Calculated properties

When Sr2Pd5Cu2Bi [P4/mbm] is calculated with r²SCAN, the volume is 18.8 Å³ per atom.
We ran r²SCAN on BaZnO2 (barium zinc oxide) [Pnma, no. 62] and found that its lattice constant a is 6.021 Å, its lattice constant b is 3.486 Å and its lattice constant c is 12.43 Å.